| compound | space group | method | remark | phonon resistivity ρ_ph perpendicular to c at T = 300 K [μΩ·cm] | 300 K lattice-scattering resistivity along c [μΩ·cm] | electron-phonon interaction constant lambda | electron mean free path (EMFP) at 300 K [nm] |
|---|---|---|---|---|---|---|---|
| Mo3Nb3Pt2 | R32 | PBEsol | doubtful | 182.9 | 201.3 | 1.543 | 0.790 |